Calculated properties

[r²SCAN+rVV10] MnPS3 [P-31m], at a temperature of 300 K: phonon thermal conductivity in the a direction inside one 100 nm grain = 4.2 W/(m K), b-axis κph within one 100 nm crystallite = 4.2 W/(m K), lattice thermal conductivity along the c axis within a single 100 nm grain = 0.87 W/(m K)
[r2SCAN] Be4Te3Se [P-4m2], at 600 K: phonon thermal conductivity in the a direction inside one 100 nm grain = 12 W/(m K), b-axis κph within one 100 nm crystallite = 12 W/(m K), lattice thermal conductivity along the c axis within a single 100 nm grain = 7.5 W/(m K)
[r2SCAN] MgGaAlS4 [I-4], at a temperature of 600 K: phonon thermal conductivity in the a direction inside one 100 nm grain = 3.0 W/(m K), b-axis κph within one 100 nm crystallite = 3.0 W/(m K), lattice thermal conductivity along the c axis within a single 100 nm grain = 4.3 W/(m K)
[r2SCAN] ZnV2Te2O10 [P-1], at a temperature of 600 K: phonon thermal conductivity in the a direction inside one 100 nm grain = 1.4 W/(m K), b-axis κph within one 100 nm crystallite = 2.1 W/(m K), lattice thermal conductivity along the c axis within a single 100 nm grain = 1.6 W/(m K)